First-principles data

W3UCs2O12 (P2/m, no. 10) by r²SCAN+U => volume of the unit cell (36 atoms) 590.8 Å³
CdAt2 (I-42d, no. 122) by DFT (PBEsol) => unit-cell volume (Z = 4) 514.8 Å³
PtZrS2Se2 (P3m1, no. 156) by rev-vdW-DF2 => unit cell volume (6 atoms) 130.7 Å³, volume per atom 21.78 Å³
NiAcSbH (P3m1, no. 156) by DFT (r2SCAN) => conventional cell volume (Z = 1) 79.36 Å³